InGaSe2 [C2/m], sheet, 3 layers | HSE06@PBE | calculated smallest direct gap 1.574 eV
orthorhombic KPd$_3$Te$_3$ [#71] | r²SCAN+rVV10 | density 6.63 g/cm³ | cohesive energy 3.54 eV/atom | states at Fermi level 0.688 per eV per atom